Simulation summary

r²SCAN predicts that tungsten trioxide (WO$_3$) in #221 (+1.5% shear strain between [110] and [001]) has a ΔE vs. the undeformed cell of 0.722 meV per atom and a τ of 1.103 GPa.
r²SCAN predicts that RuAg in #156 has a net magnetic moment μ of 0.18 μ_B/atom.
r2SCAN+U predicts that CaAgCoF$_6$ in #2 has a maximum atomic magnetic moment μ$_{max}$ of 3.08 μB, a saturation magnetization of 0.00 T, an absolute value of the spin polarization at E$_F$ of 100 % and a lowest energy among non-FM spin configurations, referenced to FM of -31 meV per magnetic atom.
r2SCAN+rVV10 gives 2H-gallium antimonide (at 300 K) a frequency at which the normalised accumulated lattice thermal conductivity reaches 50% of 42 cm^-1 and a frequency at which the normalised accumulated lattice thermal conductivity reaches 90% of 84 cm^-1.